Task: estimate the r2SCAN+rVV10 result for SiBH glass (atomic ratio Si:B:H = 44:18:38, 1.761 g/cc) (remark: a learned potential made the glass; the alloy has partly unmixed).
Answer: pressure P 0.1 GPa

Q: What does r2SCAN+rVV10 give for SiH glass (atomic ratio Si:H = 76:24, 2.129 g/cc) (remark: a learned potential made the glass)?
A: The pressure P is 1.7 GPa.